Task: estimate the DFT (r2SCAN) result for Lu3RuO7 (Amm2).
Answer: elastic constant C11 316 GPa, elastic constant C12 129 GPa, elastic constant C13 85.0 GPa, elastic constant C22 301 GPa, elastic constant C23 102 GPa and elastic constant C33 171 GPa

Task: estimate the r2SCAN with HSE06 band edges result for a substitutional fluorine impurity at the selenium site (F(Se)) in sulvanite-type copper vanadium selenide (under the most favorable growth conditions for the defect).
Answer: defect formation energy of the +1 charge state for E_F at the valence band edge 1.25 eV, defect formation energy of the 0 charge state for E_F at the valence band edge 1.87 eV and defect formation energy of the -1 charge state for E_F at the valence band edge 3.13 eV

Task: estimate the MGGAC result for NbWB (001) (Cmcm) (slab thickness = 6.3 Å).
Answer: average DOS within approximately ±0.2 eV of the Fermi level 0.469 states/eV per atom

Q: What does DFT (r2SCAN) give for Ba2Ru4Ge3As (Amm2)?
A: The average net Bader charge per Ba atom is 1.30 e, the average net Bader charge per Ru atom is -0.41 e, the average net Bader charge per Ge atom is -0.17 e and the average net Bader charge per As atom is -0.46 e.